Computed values

At the DFT-HSE06 level, CaMgGe₃ in Pmn2₁ shows a D(E) averaged from about 0.2 eV below to about 0.2 eV above E_F of 0.094 states/eV per atom.